First-principles data

Within r²SCAN+rVV10, CrPSeS3 (space group C2/m) is found to have a Bader volume averaged over Cr sites of 10.2 Å^3, a Bader volume averaged over P sites of 11.1 Å^3, a Bader volume averaged over Se sites of 25.3 Å^3 and a Bader volume averaged over S sites of 26.3 Å^3.
Within r²SCAN shifted to the HSE06 gap, čejkaite (sodium uranyl tricarbonate) (space group Cc) is found to have a photon energy hν at the 1 per micron onset of direct absorption of 4.26 eV, a calculated absorption edge offset above Eg of 0.00 eV, a photon energy hν at the 10 per micron onset of direct absorption of 5.07 eV, a direct absorption coefficient at 589 nm of 0.00 per μm and an ideal solar cell efficiency for a 0.5 μm thick absorber with direct absorption only of 0.0 %.
CdHgTlCl5 (space group C2/c) was studied in r²SCAN+rVV10, where its Cd 4d-band center vs. VBM (occupied states) equals -6.82 eV, its Cl 3p electron count per atom (filled states) equals 5.6 and its Cl 3p-band center vs. VBM (occupied states) equals -1.65 eV.
Within r2SCAN, the Pt4BaAs6(110) surface (space group C2/c) (outermost layer a half layer of Pt, subsurface Pt) is found to have a calculated band gap energy at the crystal face of 0.00 eV.